First-principles data

- Ba2CuAuO4 [P4/mmm]: r2SCAN isochoric heat capacity (50 K) 53.6 J/(mol K), isochoric heat capacity (100 K) 105.6 J/(mol K), isochoric heat capacity (200 K) 156.0 J/(mol K), isochoric heat capacity (298 K) 176.0 J/(mol K), isochoric heat capacity (600 K) 192.8 J/(mol K), isochoric heat capacity (1000 K) 196.8 J/(mol K)
- Ti4Cu2O [Fd-3m]: r2SCAN isochoric heat capacity (50 K) 21.7 J/(mol K), isochoric heat capacity (100 K) 77.0 J/(mol K), isochoric heat capacity (200 K) 133.7 J/(mol K), isochoric heat capacity (298 K) 153.3 J/(mol K), isochoric heat capacity (600 K) 168.7 J/(mol K), isochoric heat capacity (1000 K) 172.2 J/(mol K)
- Li3Sc3ZrSe8 [R-3m]: r2SCAN isochoric heat capacity (50 K) 105 J/(mol K), isochoric heat capacity (100 K) 243 J/(mol K), isochoric heat capacity (200 K) 332 J/(mol K), isochoric heat capacity (298 K) 354 J/(mol K), isochoric heat capacity (600 K) 369 J/(mol K), isochoric heat capacity (1000 K) 372 J/(mol K)
- Sr2Mn2SnO8 [C2/m]: r2SCAN+U isochoric heat capacity (50 K) 31 J/(mol K), isochoric heat capacity (100 K) 92 J/(mol K), isochoric heat capacity (200 K) 192 J/(mol K), isochoric heat capacity (298 K) 247 J/(mol K), isochoric heat capacity (600 K) 300 J/(mol K), isochoric heat capacity (1000 K) 316 J/(mol K)
- RhB [P63/mmc]: r2SCAN isochoric heat capacity (50 K) 5.2 J/(mol K), isochoric heat capacity (100 K) 16.6 J/(mol K), isochoric heat capacity (200 K) 31.8 J/(mol K), isochoric heat capacity (298 K) 39.6 J/(mol K), isochoric heat capacity (600 K) 46.8 J/(mol K), isochoric heat capacity (1000 K) 48.8 J/(mol K)
- Te2O3F2 [P-1]: r2SCAN+rVV10 isochoric heat capacity (50 K) 30.8 J/(mol K), isochoric heat capacity (100 K) 67.9 J/(mol K), isochoric heat capacity (200 K) 115.5 J/(mol K), isochoric heat capacity (298 K) 140.0 J/(mol K), isochoric heat capacity (600 K) 163.8 J/(mol K), isochoric heat capacity (1000 K) 170.8 J/(mol K)
- zinc selenite (ZnSeO3) [Pnma]: r2SCAN isochoric heat capacity (50 K) 17.5 J/(mol K), isochoric heat capacity (100 K) 45.5 J/(mol K), isochoric heat capacity (200 K) 79.5 J/(mol K), isochoric heat capacity (298 K) 97.5 J/(mol K), isochoric heat capacity (600 K) 116.0 J/(mol K), isochoric heat capacity (1000 K) 121.5 J/(mol K)
- VRh [Cmmm]: r2SCAN isochoric heat capacity (50 K) 8.6 J/(mol K), isochoric heat capacity (100 K) 27.4 J/(mol K), isochoric heat capacity (200 K) 42.2 J/(mol K), isochoric heat capacity (298 K) 46.2 J/(mol K), isochoric heat capacity (600 K) 49.0 J/(mol K), isochoric heat capacity (1000 K) 49.6 J/(mol K)
- BaGdCuSe3 [Cmcm]: r2SCAN+rVV10 isochoric heat capacity (50 K) 65.4 J/(mol K), isochoric heat capacity (100 K) 115.2 J/(mol K), isochoric heat capacity (200 K) 139.8 J/(mol K), isochoric heat capacity (298 K) 145.2 J/(mol K), isochoric heat capacity (600 K) 148.2 J/(mol K), isochoric heat capacity (1000 K) 149.4 J/(mol K)
- Mn4GaAl [P-1]: r2SCAN isochoric heat capacity (50 K) 31.8 J/(mol K), isochoric heat capacity (100 K) 87.0 J/(mol K), isochoric heat capacity (200 K) 127.8 J/(mol K), isochoric heat capacity (298 K) 139.2 J/(mol K), isochoric heat capacity (600 K) 147.0 J/(mol K), isochoric heat capacity (1000 K) 148.8 J/(mol K)
- V3Se4 [C2/m]: r2SCAN isochoric heat capacity (50 K) 38.5 J/(mol K), isochoric heat capacity (100 K) 102.9 J/(mol K), isochoric heat capacity (200 K) 150.5 J/(mol K), isochoric heat capacity (298 K) 163.1 J/(mol K), isochoric heat capacity (600 K) 171.5 J/(mol K), isochoric heat capacity (1000 K) 173.6 J/(mol K)
- Cs5GeAs3 [Pnma]: r2SCAN+rVV10 isochoric heat capacity (50 K) 144.9 J/(mol K), isochoric heat capacity (100 K) 191.7 J/(mol K), isochoric heat capacity (200 K) 214.2 J/(mol K), isochoric heat capacity (298 K) 219.6 J/(mol K), isochoric heat capacity (600 K) 223.2 J/(mol K), isochoric heat capacity (1000 K) 224.1 J/(mol K)
- Ag2CoCr2S6 [C2/m]: r2SCAN isochoric heat capacity (50 K) 58 J/(mol K), isochoric heat capacity (100 K) 128 J/(mol K), isochoric heat capacity (200 K) 213 J/(mol K), isochoric heat capacity (298 K) 243 J/(mol K), isochoric heat capacity (600 K) 266 J/(mol K), isochoric heat capacity (1000 K) 272 J/(mol K)
- Ca4Bi2O9 [P-3c1]: r2SCAN isochoric heat capacity (50 K) 44 J/(mol K), isochoric heat capacity (100 K) 126 J/(mol K), isochoric heat capacity (200 K) 248 J/(mol K), isochoric heat capacity (298 K) 303 J/(mol K), isochoric heat capacity (600 K) 354 J/(mol K), isochoric heat capacity (1000 K) 366 J/(mol K)
- B2 ScCd [Pm-3m]: r2SCAN isochoric heat capacity (50 K) 20.8 J/(mol K), isochoric heat capacity (100 K) 36.8 J/(mol K), isochoric heat capacity (200 K) 45.8 J/(mol K), isochoric heat capacity (298 K) 48.0 J/(mol K), isochoric heat capacity (600 K) 49.4 J/(mol K), isochoric heat capacity (1000 K) 49.8 J/(mol K)
- Ba3MgRhO6 [R-3c]: r2SCAN isochoric heat capacity (50 K) 50 J/(mol K), isochoric heat capacity (100 K) 116 J/(mol K), isochoric heat capacity (200 K) 196 J/(mol K), isochoric heat capacity (298 K) 231 J/(mol K), isochoric heat capacity (600 K) 262 J/(mol K), isochoric heat capacity (1000 K) 270 J/(mol K)
- TaNSe [R-3m]: r2SCAN+rVV10 isochoric heat capacity (50 K) 13.2 J/(mol K), isochoric heat capacity (100 K) 33.0 J/(mol K), isochoric heat capacity (200 K) 51.9 J/(mol K), isochoric heat capacity (298 K) 61.2 J/(mol K), isochoric heat capacity (600 K) 70.5 J/(mol K), isochoric heat capacity (1000 K) 73.2 J/(mol K)
- ZnMnAl4Se8 [P-4]: r2SCAN+rVV10 isochoric heat capacity (50 K) 104 J/(mol K), isochoric heat capacity (100 K) 199 J/(mol K), isochoric heat capacity (200 K) 287 J/(mol K), isochoric heat capacity (298 K) 318 J/(mol K), isochoric heat capacity (600 K) 340 J/(mol K), isochoric heat capacity (1000 K) 346 J/(mol K)
- Pd(AsF6)2 [P-1]: r2SCAN+rVV10 isochoric heat capacity (50 K) 66 J/(mol K), isochoric heat capacity (100 K) 134 J/(mol K), isochoric heat capacity (200 K) 234 J/(mol K), isochoric heat capacity (298 K) 288 J/(mol K), isochoric heat capacity (600 K) 346 J/(mol K), isochoric heat capacity (1000 K) 363 J/(mol K)
- CsHoZnSe3 [Cmcm]: r2SCAN+rVV10 isochoric heat capacity (50 K) 68.4 J/(mol K), isochoric heat capacity (100 K) 114.6 J/(mol K), isochoric heat capacity (200 K) 139.2 J/(mol K), isochoric heat capacity (298 K) 144.6 J/(mol K), isochoric heat capacity (600 K) 148.2 J/(mol K), isochoric heat capacity (1000 K) 149.4 J/(mol K)
- Sr3P3N7 [P2/c]: r2SCAN isochoric heat capacity (50 K) 36 J/(mol K), isochoric heat capacity (100 K) 91 J/(mol K), isochoric heat capacity (200 K) 164 J/(mol K), isochoric heat capacity (298 K) 212 J/(mol K), isochoric heat capacity (600 K) 281 J/(mol K), isochoric heat capacity (1000 K) 307 J/(mol K)
- CoMnO4 [Pmc21]: r2SCAN+U+rVV10 isochoric heat capacity (50 K) 7.8 J/(mol K), isochoric heat capacity (100 K) 25.2 J/(mol K), isochoric heat capacity (200 K) 70.2 J/(mol K), isochoric heat capacity (298 K) 101.4 J/(mol K), isochoric heat capacity (600 K) 135.0 J/(mol K), isochoric heat capacity (1000 K) 144.0 J/(mol K)
- wurtzite lithium chloride (LiCl): r2SCAN isochoric heat capacity (50 K) 11.6 J/(mol K), isochoric heat capacity (100 K) 24.0 J/(mol K), isochoric heat capacity (200 K) 38.6 J/(mol K), isochoric heat capacity (298 K) 44.0 J/(mol K), isochoric heat capacity (600 K) 48.4 J/(mol K), isochoric heat capacity (1000 K) 49.4 J/(mol K) [experimental value: LiCl (Fm-3m): heat capacity = 12 cal/(mol K) (298 K)]
- LaCO [C2/m]: r2SCAN isochoric heat capacity (50 K) 11.4 J/(mol K), isochoric heat capacity (100 K) 31.8 J/(mol K), isochoric heat capacity (200 K) 54.0 J/(mol K), isochoric heat capacity (298 K) 61.8 J/(mol K), isochoric heat capacity (600 K) 69.3 J/(mol K), isochoric heat capacity (1000 K) 72.0 J/(mol K)
- Mn2CrVSe6 [R3]: r2SCAN isochoric heat capacity (50 K) 75 J/(mol K), isochoric heat capacity (100 K) 165 J/(mol K), isochoric heat capacity (200 K) 222 J/(mol K), isochoric heat capacity (298 K) 237 J/(mol K), isochoric heat capacity (600 K) 246 J/(mol K), isochoric heat capacity (1000 K) 248 J/(mol K)
- MgFeGe2O6 [C2/c]: r2SCAN+U isochoric heat capacity (50 K) 19 J/(mol K), isochoric heat capacity (100 K) 67 J/(mol K), isochoric heat capacity (200 K) 141 J/(mol K), isochoric heat capacity (298 K) 182 J/(mol K), isochoric heat capacity (600 K) 227 J/(mol K), isochoric heat capacity (1000 K) 241 J/(mol K)
- HgC4N2H4Cl2 [Imma]: r2SCAN+rVV10 isochoric heat capacity (50 K) 60 J/(mol K), isochoric heat capacity (100 K) 99 J/(mol K), isochoric heat capacity (200 K) 133 J/(mol K), isochoric heat capacity (298 K) 160 J/(mol K), isochoric heat capacity (600 K) 226 J/(mol K), isochoric heat capacity (1000 K) 269 J/(mol K)
- KSb4F13 [I-4]: r2SCAN isochoric heat capacity (50 K) 126 J/(mol K), isochoric heat capacity (100 K) 238 J/(mol K), isochoric heat capacity (200 K) 346 J/(mol K), isochoric heat capacity (298 K) 392 J/(mol K), isochoric heat capacity (600 K) 432 J/(mol K), isochoric heat capacity (1000 K) 443 J/(mol K)
- Na2TiOS2 [P21/c]: r2SCAN isochoric heat capacity (50 K) 34.2 J/(mol K), isochoric heat capacity (100 K) 78.0 J/(mol K), isochoric heat capacity (200 K) 115.2 J/(mol K), isochoric heat capacity (298 K) 130.2 J/(mol K), isochoric heat capacity (600 K) 144.0 J/(mol K), isochoric heat capacity (1000 K) 147.6 J/(mol K)
- LaRhIn [P-62m]: r2SCAN isochoric heat capacity (50 K) 42.0 J/(mol K), isochoric heat capacity (100 K) 63.3 J/(mol K), isochoric heat capacity (200 K) 71.7 J/(mol K), isochoric heat capacity (298 K) 73.2 J/(mol K), isochoric heat capacity (600 K) 74.4 J/(mol K), isochoric heat capacity (1000 K) 74.7 J/(mol K)
- Ba2Cu2HfS5 [C2/m]: r2SCAN isochoric heat capacity (50 K) 83 J/(mol K), isochoric heat capacity (100 K) 156 J/(mol K), isochoric heat capacity (200 K) 215 J/(mol K), isochoric heat capacity (298 K) 233 J/(mol K), isochoric heat capacity (600 K) 245 J/(mol K), isochoric heat capacity (1000 K) 248 J/(mol K)
- calcite-type scandium borate (ScBO3): r2SCAN isochoric heat capacity (50 K) 5.5 J/(mol K), isochoric heat capacity (100 K) 25.5 J/(mol K), isochoric heat capacity (200 K) 58.5 J/(mol K), isochoric heat capacity (298 K) 78.0 J/(mol K), isochoric heat capacity (600 K) 105.5 J/(mol K), isochoric heat capacity (1000 K) 116.5 J/(mol K)